[DFT (r2SCAN)] Y₃Ru₂In (P4/mmm): product of resistivity and electron mean free path along the c direction = 13.20 10⁻¹⁶ Ω m²
[DFT (r2SCAN)] LaAu₂ZnGa (I4̄m2): product of resistivity and electron mean free path along the c direction = 20.24 10⁻¹⁶ Ω m²
[DFT (r2SCAN)] NbTa₂C₂ (R3̄m), fixed NbV₂C₂ cell: product of resistivity and electron mean free path along the c direction = 9.225 10⁻¹⁶ Ω m²
[DFT (r2SCAN)] LuYRu₂Si₂ (P4mm): product of resistivity and electron mean free path along the c direction = 17.84 10⁻¹⁶ Ω m²
[r2SCAN+D3(BJ)-ATM] Zr2Ta2Rh (I4/mmm): product of resistivity and electron mean free path along the c direction = 18.70 10⁻¹⁶ Ω m²
[DFT (PBEsol)] PtPdNi₂Si₂ (P3m1): product of resistivity and electron mean free path along the c direction = 10.62 10⁻¹⁶ Ω m²